BaYCuTe3 (Cmcm) / r2SCAN+rVV10 / cell volume (24 atoms): 740.9 Å³
triniobium aluminide (Nb3Al) (P4/mmm, no. 123) / HSE06 / unit cell volume (4 atoms): 69.19 Å³ / volume per atom: 17.30 Å³